Calculated properties

Ca₆Sn₂ON in Fm3̄m
functional: r²SCAN
volume of the conventional unit cell (40 atoms): 911.6 Å³

AgGeSiP₃ in P1
functional: optPBE-vdW
cell volume V (Z = 1): 125.5 Å³

Y3ScPt4 in P4/mmm
functional: PET-OMat-S (machine-learned potential)
volume of the unit cell (8 atoms): 164.5 Å³
volume per atom: 20.56 Å³

GdNi4In in F-43m
functional: SCAN+rVV10
volume of the conventional unit cell: 336.4 Å³
number of atoms in the cell: 24
volume per atom: 14.01 Å³